Simulation summary

Compound & Space group & Theory & Energy relative to the composition-weighted average of HfZrTiNi4As4 and HfZrTiNi4P4 in their Pm forms [meV per atom] \\
\hline
HfZrTiNi4As2P2 & Pm & r2SCAN & -13.36 \\